DFT results

## wolframite InTaO4 (space group P2/c)
DFT (r2SCAN) results
Ta–neighbour distance averaged over the 6 closest atoms: 2.002 angstrom